[r²SCAN+rVV10] amorphous Hf51Al49 oxynitride with 12% N (remark: a learned potential made the glass; this method failed its lab check; its conductivities tend to be low): Allen-Feldman thermal conductivity at 300 K = 0.899 W/(m K), thermal diffusivity at 300 K = 0.352 mm²/s
[PET-OMat-S (machine-learned potential)] PdPt2Ni2Ru in No. 123, +2% biaxial strain in the (001) plane: energy relative to the unstrained cell = 8.313 meV/atom, mean in-plane stress, positive in tension = 4.730 GPa